Calculated properties

tetragonal Al2 Si1 Te1 (I-42d) | DFT (PBEsol) | lowest zone-center optical phonon frequency (negative if imaginary): 69.15 cm-1 | orientation-averaged linear thermal expansion coefficient α_L(300 K): 3.341 10⁻⁶/K | overall Grueneisen parameter (T = 300 K): 0.407 | heat capacity at constant pressure (300 K): 88.40 J/(mol K) | absolute entropy at 298.15 K: 118.88 J/(mol K)
Li2WO3(TeO3) (P21/c) | r2SCAN meta-GGA | phonon entropy at 50 K: 16 J/(mol K) | phonon entropy at 100 K: 52 J/(mol K) | phonon entropy at 200 K: 129 J/(mol K) | phonon entropy at 298 K: 196 J/(mol K) | phonon entropy at 600 K: 343 J/(mol K) | phonon entropy at 1000 K: 463 J/(mol K)
PdGa5 phase | r2SCAN meta-GGA | relative formation volume: -7.45 % | Δ_fH: -128.4 kJ/mol | E_hull (compound itself excluded from the hull): 7.2 kJ/mol | Young's modulus of elasticity: 114 GPa | B: 86 GPa | rigidity modulus: 44 GPa
triclinic Fe3 H8 O8 P2 (P-1) | r2SCAN+rVV10 | energy above the ground-state hull: 85 meV atom⁻¹ | cohesive energy E_c: 4.22 eV per atom | density of states at the Fermi level: 0.16 per eV per atom | band-structure Sommerfeld coefficient γ_band: 7.8 mJ/(mol K²) | crystallographic density D_x: 3.25 g cm⁻³
tetragonal yttrium rhodium gallium germanide YRh2GaGe (P4/nmm) | PBEsol+DMFT | coefficient of the T-linear term in the electronic heat capacity: 7.490 mJ/(mol K²)
Zn4GaAl (F-43m) | r2SCAN meta-GGA | energy above the ground-state hull: 140 meV atom⁻¹ | cohesive energy E_c: 1.91 eV per atom | density of states at the Fermi level: 0.33 per eV per atom | band-structure Sommerfeld coefficient γ_band: 4.62 mJ/(mol K²) | crystallographic density D_x: 6.34 g cm⁻³
CaRh6SiAs3 (P-6m2) | r2SCAN meta-GGA | energy above the ground-state hull: 0.0 meV atom⁻¹ | cohesive energy E_c: 5.19 eV per atom | density of states at the Fermi level: 0.43 per eV per atom | band-structure Sommerfeld coefficient γ_band: 11.2 mJ/(mol K²) | crystallographic density D_x: 9.06 g cm⁻³
tetragonal Ti5Mn4Pt intermetallic (P4/mmm) | r2SCAN meta-GGA | cohesive energy E_c: 4.53 eV per atom | density of states at the Fermi level: 0.48 per eV per atom | band-structure Sommerfeld coefficient γ_band: 11.4 mJ/(mol K²) | crystallographic density D_x: 7.82 g cm⁻³ | SOC-corrected formation energy: -0.325 eV per atom